Computed values

Compound & Space group & Case & Functional & Remark & Result & lab value \\
\hline
monoclinic PtNiNa4Se4 & No. 8 & - & r²SCAN & doubtful: it includes the strain energy of another functional's geometry & heat of formation -0.91 eV/atom & - \\
hexagonal WTe2 & No. 187 & ultrathin sheet, 2 layers & r²SCAN & - & electron band mass 0.30 m0 & - \\
cubic BaF2 & Fm-3m & - & SCAN & - & bulk modulus B 62 GPa & bulk modulus 58.4 GPa (298 K, adiabatic, from single-crystal elastic constants, ultrasonic) \\
monoclinic C11H20Cl3NO3 & No. 4 & - & r2SCAN+rVV10 & - & mean net atomic charge of C from Bader analysis 0.30 e; mean net atomic charge of H from Bader analysis 0.10 e; mean net atomic charge of O from Bader analysis -1.24 e; mean net atomic charge of N from Bader analysis -1.10 e; mean net atomic charge of Cl from Bader analysis -0.18 e & - \\
triclinic Zr3CoBa2F20 & No. 1 & - & r²SCAN & - & ρ_calc 4.24 g/cm³; formation energy ΔE_cp relative to the most competing phases 61 meV/atom; cohesive energy 5.33 eV/atom & - \\
TaMo2 & I4/mmm & - & r²SCAN & - & ρ_calc 12.65 g/cm³; formation energy ΔE_cp relative to the most competing phases -9 meV/atom; cohesive energy 6.56 eV/atom; N(E_F) 0.37 per eV per atom & - \\
triclinic Ba3Te4O11(010) surface & No. 2 & top layer Ba, then O, from the bulk band edges & r²SCAN & - & surface EA 1.14 eV & - \\
tetragonal AlAuFe2 & No. 99 & - & r²SCAN & - & V_zz at the Al nucleus -0.64 ×10²¹ V/m²; asymmetry parameter of the electric field gradient at Al 0.00; Al quadrupolar coupling magnitude 2.25 MHz; highest zero-field quadrupole resonance frequency of the Al nuclei 0.676 MHz & - \\